Computed values

TlDyS$_{2}$ (space group R$\bar{3}$m); r2SCAN+rVV10; ρ$_{calc}$: 6.98 g/cm³; energy above the convex hull of competing phases: -33 meV/atom